DFT results

Crystal  Symmetry  Functional  Result
V2Se8I  I422  PET-OMat-S (machine-learned potential)  volume of the conventional unit cell 1204 Å³; number of atoms in the cell 44; volume per atom 27.35 Å³
Na7Zn2Te  R3m  DFT-PBE  volume of the conventional unit cell (hexagonal axes) 1824 Å³; number of formula units Z 6
zinc-blende ZnO  -  AM05  volume of the conventional unit cell 94.73 Å³; number of formula units Z 4
Pd2AsTe  P-6m2  DFT-r2SCAN  volume of the conventional unit cell 78.64 Å³; number of atoms in the cell 4
Gd16ScAl15O47  P1  DFT-r2SCAN  volume of the conventional unit cell (79 atoms) 839.0 Å³
B2 LuIr  Pm-3m  BEEF-vdW  volume of the conventional unit cell 38.38 Å³; number of formula units Z 1
KSnFI2  P21/m  optB88-vdW  volume of the conventional unit cell 322.3 Å³; number of formula units Z 2
V2Cr3Fe  R-3m  DFT-PBEsol  volume of the conventional unit cell (hexagonal axes, 18 atoms) 213.0 Å³